formula & symmetry & system & method & remark & result \\
\hline
NaDySe$_2$ & R-3m & bromine replacing selenium (BrSe), defect formation energy minimized over growth conditions & r2SCAN+rVV10 with HSE06 band edges & - & ΔE$_f$(q = +1) with the Fermi energy at the VBM -1.75 eV; ΔE$_f$(q = 0) with the Fermi energy at the VBM 0.83 eV \\
monoclinic CuMnO$_2$ & - & - & DFT (r2SCAN) & in its own antiferromagnetic order & total magnetic moment per atom 0.0 μB/atom \\
HfIrCoGa & F-43m & - & PBEsol+DMFT & - & highest long-lived on-site d-electron moment in the paramagnetic (PM) phase 0.716 μ_B; max. d-shell μ$_{inst}$ 1.517 μ_B; quasiparticle mass enhancement 2.260 \\
CuIrO$_4$ & Cmmm & (010) surface & DFT (r2SCAN) & - & surface energy 0.6 J m⁻² \\
Ag$_3$AsS$_4$ & Pmn2$_1$ & (100) in-plane biaxial strain of +1% & hybrid DFT (HSE06) & - & longest Ag bond length in the first coordination shell 2.608 Å; relative change in the (100) interplanar spacing -1.126 % \\
AgHg2GaS4 & I-42m & Hg on Ga's site, in the growth that favours it most & r2SCAN with HSE06 band edges & - & ΔE$_f$(q = +1) with the Fermi energy at the VBM 0.73 eV; ΔE$_f$(q = -1) with the Fermi energy at the VBM 1.45 eV \\
ZnZr6Sn & P-6m2 & - & DFT (PBEsol) & - & volume per atom 21 A^3/atom \\
Pr$_2$(C$_2$O$_4$)(HPO$_3$)$_2$·4H$_2$O & P-1 & - & DFT (r2SCAN) & 4f levels left out & energy above the convex hull 118 meV atom⁻¹; crystal density 2.94 g/cm³ \\
BaPbBr$_4$ & P4/mmm & - & r2SCAN+rVV10 & - & energy above the convex hull 44 meV atom⁻¹; atomisation energy per atom 3.64 eV per atom; crystal density 5.26 g/cm³; E$_{form}$ (SOC) -1.708 eV per atom \\
ScNi$_9$Zn$_2$ & P4/mmm & - & DFT (r2SCAN) & - & formation enthalpy -0.2 eV per atom \\
Sr$_6$RhPt & Amm2 & - & r2SCAN+rVV10 & - & density of states at the Fermi level with spin-orbit coupling 0.61 per eV per atom \\
Al2Np2O5 & P4/mmm & - & r2SCAN+U & - & total magnetic moment per atom 0.0 μB/atom \\
Ti$_4$RuAlN$_2$ & P-6m2 & - & TM & - & density of states within about 0.2 eV of the Fermi energy 0.574 states/eV per atom \\
Ni$_2$Pt$_5$Cu$_2$ & C2/m & - & DFT (r2SCAN) & - & total magnetic moment per atom 0.4 μB/atom \\
Ba$_4$ZrTaRu$_2$O$_{12}$ & R-3m & (0001) in-plane biaxial strain of +1% & r2SCAN+D3(BJ) & - & total magnetic moment per atom 0.1 μB/atom \\
Bi$_2$Nb$_3$S$_6$ & P6$_3$/mcm & - & DFT (r2SCAN) & - & Im ε$_{inter}$ at ħω = 0.5 eV 2.4; Im ε$_{inter}$ at ħω = 0.75 eV 5.5; Im ε$_{inter}$ at ħω = 1 eV 4.7; Im ε$_{inter}$ at ħω = 1.25 eV 8.2; Im ε$_{inter}$ at ħω = 1.5 eV 10; Im ε$_{inter}$ at ħω = 2 eV 11 \\